Calculated properties

K$_2$PaOs$_3$O$_{12}$ (R$\bar{3}$m) by r2SCAN meta-GGA -> E_above_hull 63 meV/atom, cohesive energy 5.49 eV per atom, DOS(E$_F$) 0.37 per eV per atom, band value of the electronic specific heat coefficient 15.7 mJ/(mol K²), density ρ 6.40 g/cc, E$_{form}$ (SOC) -1.811 eV per atom
Y$_2$Pd$_4$AlSn$_3$ (P$\bar{4}$m2) by r2SCAN meta-GGA -> E_above_hull 90 meV/atom, cohesive energy 4.59 eV per atom, DOS(E$_F$) 0.47 per eV per atom, band value of the electronic specific heat coefficient 11.0 mJ/(mol K²), density ρ 7.89 g/cc, E$_{form}$ (SOC) -0.786 eV per atom
Ti3Zn2Sn (Cmmm) by r2SCAN meta-GGA -> E_above_hull 40 meV/atom, cohesive energy 3.68 eV per atom, DOS(E$_F$) 0.24 per eV per atom, band value of the electronic specific heat coefficient 3.48 mJ/(mol K²), density ρ 6.49 g/cc, E$_{form}$ (SOC) -0.308 eV per atom
LaPdPt$_2$ (P4/mmm) by r2SCAN meta-GGA -> E_above_hull 85 meV/atom, cohesive energy 5.74 eV per atom, DOS(E$_F$) 0.31 per eV per atom, band value of the electronic specific heat coefficient 2.92 mJ/(mol K²), density ρ 14.15 g/cc, E$_{form}$ (SOC) -0.845 eV per atom
YBi2Cu2O4S2 (I4/mmm) by r2SCAN+rVV10 -> E_above_hull 0.0 meV/atom, cohesive energy 4.80 eV per atom, DOS(E$_F$) 0.25 per eV per atom, band value of the electronic specific heat coefficient 6.6 mJ/(mol K²), density ρ 7.32 g/cc, E$_{form}$ (SOC) -1.523 eV per atom
Ca3Rh4Ga2 (C2/m) by r2SCAN meta-GGA -> E_above_hull 79 meV/atom, cohesive energy 4.34 eV per atom, DOS(E$_F$) 0.43 per eV per atom, band value of the electronic specific heat coefficient 9.27 mJ/(mol K²), density ρ 6.12 g/cc
orthorhombic PrPd2Ge (Pnma) by r2SCAN meta-GGA -> E_above_hull 0.0 meV/atom, DOS(E$_F$) 0.40 per eV per atom, band value of the electronic specific heat coefficient 3.80 mJ/(mol K²), density ρ 9.10 g/cc
MnTa$_2$Te$_4$ (C2/m) by r2SCAN meta-GGA -> E_above_hull 52 meV/atom, cohesive energy 4.45 eV per atom, DOS(E$_F$) 0.30 per eV per atom, band value of the electronic specific heat coefficient 4.97 mJ/(mol K²), density ρ 8.85 g/cc, E$_{form}$ (SOC) -0.414 eV per atom
MnTi$_4$N$_5$ (I4/m) by r2SCAN meta-GGA -> E_above_hull 21 meV/atom, cohesive energy 6.25 eV per atom, DOS(E$_F$) 0.37 per eV per atom, band value of the electronic specific heat coefficient 8.8 mJ/(mol K²), density ρ 5.51 g/cc
La5RhIn2 (Pbam) by r2SCAN meta-GGA -> E_above_hull 9 meV/atom, cohesive energy 4.32 eV per atom, DOS(E$_F$) 0.94 per eV per atom, band value of the electronic specific heat coefficient 17.68 mJ/(mol K²), density ρ 6.61 g/cc
Cu3ZnCr8Se16 (R3m) by r2SCAN meta-GGA -> E_above_hull 3 meV/atom, cohesive energy 3.66 eV per atom, DOS(E$_F$) 0.36 per eV per atom, band value of the electronic specific heat coefficient 24.1 mJ/(mol K²), density ρ 5.69 g/cc
Co4RhIr3 (C2/m) by r2SCAN meta-GGA -> E_above_hull 76 meV/atom, cohesive energy 5.65 eV per atom, DOS(E$_F$) 1.06 per eV per atom, band value of the electronic specific heat coefficient 20.00 mJ/(mol K²), density ρ 14.99 g/cc, E$_{form}$ (SOC) 0.056 eV per atom